| crystal | symmetry | system | functional | remark | result |
|---|---|---|---|---|---|
| ordered Hf0.5Zr0.5O2 | No. 7 | Sc dopant on a Hf site neighboring a Si dopant on a Hf site, atomically ordered alloy | HSE06 hybrid DFT | - | association energy for EF at midgap (positive means attraction) 0.10 eV; association energy for neutral defects (positive means attraction) 0.62 eV |
| KU2P3O12 | No. 167 | - | r²SCAN+U | - | bulk modulus B0 78 GPa |
| Zn4P6N12S | No. 217 | Al dopant on a Zn site | r²SCAN with HSE06 band edges | - | zero-phonon line energy E_ZPL for capture of a hole by the defect with charge 0 4.97 eV; Franck–Condon shift for hole capture at charge 0 1.38 eV; mean energy of the phonons coupled to hole capture by a centre of charge 0 48 meV; lower-bound estimate of the Huang–Rhys parameter S for hole trapping in charge state 0 28.8; classical barrier ΔEb for non-radiative hole capture in the 0 charge state 2.34 eV; vertical emission energy for radiative hole capture by the 0 state 3.59 eV |
| BiIn4Sb2Se | No. 121 | +2% (100) biaxial strain | GGA-PBEsol | - | lowest zone-centre optic mode frequency (negative when imaginary) 30.22 cm^-1 |
| YKTe2 | No. 160 | - | GGA-PBEsol | - | lowest zone-centre optic mode frequency (negative when imaginary) 85.88 cm^-1; direction-averaged optical dielectric constant 6.916; average lattice thermal conductivity at room temperature 2.522 W m-1 K-1; κ_lat ⊥ c at room temperature 3.046 W m-1 K-1; c-axis κ_lat at room temperature 1.473 W m-1 K-1; κl,avg (300 K, no isotope scattering) 2.555 W m-1 K-1 |
| SnScRbO4 | No. 6 | - | HSE06 hybrid DFT | - | calculated smallest direct gap 4.69 eV |
| PdSeO4 | C2/c | - | r2SCAN meta-GGA | doubtful: it relaxed to a cell whose proportions differ from the given one's by over 8% | average volume per atom 15 Å³ per atom |
| Ag2Ga2Te3Se | C2 | - | r2SCAN meta-GGA | signs depend on the cell's orientation | nonlinear optical coefficient d23 107 pm/V; nonlinear optical coefficient d16 -92.2 pm/V; nonlinear optical coefficient d14 87.2 pm/V; nonlinear optical coefficient d22 19.0 pm/V |
| CuNi9Ti2 | No. 123 | - | r2SCAN meta-GGA | - | L* value 84; colour parameter a* 2; b* (CIELAB color) -2; C* 3 |
| Hg0.0625Zn0.9375S0.875Se0.125/Hg0.125Zn0.875S on ZnS(001) | - | - | HSE06 + SOC | - | conduction band lineup (Hg0.125Zn0.875S measured from Hg0.0625Zn0.9375S0.875Se0.125) -0.170 eV; valence band lineup (Hg0.0625Zn0.9375S0.875Se0.125 measured from Hg0.125Zn0.875S) 0.084 eV; calculated energy gap of Hg0.0625Zn0.9375S0.875Se0.125 2.851 eV; calculated energy gap of Hg0.125Zn0.875S 2.765 eV |
| UHg2TlI6 | No. 148 | - | r²SCAN+U | - | effective mass of electrons 3.80 m_0 |
| C18H14BrN3O2 | P-1 | - | r²SCAN+rVV10 | - | electron occupation of the 2p subshell per nitrogen atom 3.1; DOS-weighted average of E − E_VBM over occupied N 2p states -5.63 eV; electron occupation of the 4p subshell per bromine atom 5.0; DOS-weighted average of E − E_VBM over occupied Br 4p states -2.70 eV |
| USbS | No. 129 | - | r2SCAN meta-GGA | - | ε′(633 nm) 1.2; Im(ε) at 633 nm 6.2 |
| BiPm2Na3Se6 | No. 12 | - | r²SCAN+rVV10 | - | electron effective mass along a direction 14° from the reciprocal axis c* 0.65 m_0; electron effective mass along the b axis 0.79 m_0; effective electron mass at 14° to the a direction 0.80 m_0 |
| SnSr2Te2S2 | No. 11 | - | r²SCAN+rVV10 | - | splitting of the top two valence bands 0.55 eV |
| NaLiPu2Se4 | Cmcm | - | r²SCAN+rVV10 | - | mean net atomic charge of Na from Bader analysis 0.89 e; mean net atomic charge of Li from Bader analysis 0.87 e; mean net atomic charge of Pu from Bader analysis 1.72 e; mean net atomic charge of Se from Bader analysis -1.30 e |
| tetragonal HgCdTe2(100) [zincblende (110)]/orthorhombic Ag2BaSnS4(001) heterostructure | - | - | r²SCAN+rVV10 with HSE06 band edges | - | valence band lineup (HgCdTe2 measured from Ag2BaSnS4) -0.06 eV; conduction band lineup (HgCdTe2 measured from Ag2BaSnS4) -0.95 eV |
| Nb3BaTe3 | No. 11 | - | r²SCAN+rVV10 | - | mean net atomic charge of Ba from Bader analysis 1.39 e; mean net atomic charge of Nb from Bader analysis 0.59 e; mean net atomic charge of Te from Bader analysis -1.05 e |
| double perovskite DyBa2SbO6 | - | Ba vacancy | r²SCAN with HSE06 band edges | further charges may be stable | PL FWHM (300 K, electron capture, initial charge -1) 0.60 eV |
| Cs2LaTbS4 | P2/m | - | HSE06 hybrid DFT | 4f levels left out | calculated smallest direct gap 3.13 eV |
| Sc2N | No. 141 | - | DFT-LDA | - | E_f -1.6 eV/atom |
| Cu2NiSn | P4/mmm | - | r2SCAN meta-GGA | - | mean Bader basin volume V_Bader of Cu 12.3 Å3; mean Bader basin volume V_Bader of Ni 12.6 Å3; mean Bader basin volume V_Bader of Sn 16.5 Å3 |
| Pt3CoSc4 | No. 47 | - | r2SCAN meta-GGA | - | N(EF) 0.31 per eV per atom |
| Hg2Cd2ZnSe5 | I-4m2 | - | r²SCAN+rVV10 | - | mean Bader basin volume V_Bader of Hg 26.9 Å3; mean Bader basin volume V_Bader of Cd 22.0 Å3; mean Bader basin volume V_Bader of Zn 15.2 Å3; mean Bader basin volume V_Bader of Se 32.1 Å3 |